Simulation summary

formula; symmetry; system; functional; result
SrGeBi; Cmcm; -; r²SCAN+rVV10; "energy above the hull (EAH) 144 meV per atom; cohesive energy per atom 3.39 eV/atom; N(E_F) 0.39 per eV per atom; bare electronic specific heat coefficient γ 2.76 mJ/(mol K²); density ρ 6.88 g/cm³; formation energy E_f calculated with spin–orbit coupling (SOC) -0.540 eV/atom"
MnAu3Te4; P-43m, cubic; -; r²SCAN+rVV10; "energy above the hull (EAH) 98 meV per atom; cohesive energy per atom 3.22 eV/atom; N(E_F) 0.43 per eV per atom; bare electronic specific heat coefficient γ 8.08 mJ/(mol K²); density ρ 9.05 g/cm³; formation energy E_f calculated with spin–orbit coupling (SOC) -0.110 eV/atom"
HfVGe; P4/nmm, tetragonal; -; DFT (r2SCAN); "energy above the hull (EAH) 0.0 meV per atom; cohesive energy per atom 5.67 eV/atom; N(E_F) 0.40 per eV per atom; bare electronic specific heat coefficient γ 2.85 mJ/(mol K²); density ρ 10.14 g/cm³; formation energy E_f calculated with spin–orbit coupling (SOC) -0.696 eV/atom"
RhCo3Ni2Ga6; I4/mmm; +1.5% biaxial strain in the (110) plane; PBEsol+DMFT; electronic specific-heat coefficient γ 30.66 mJ/(mol K²)